Q: What does r²SCAN give for In5GaAl2N2P6 [Cm] (+1% uniaxial strain along [001])?
A: The maximum first-shell In–neighbour separation r_max is 2.568 angstrom and the average transverse strain is -0.262 %.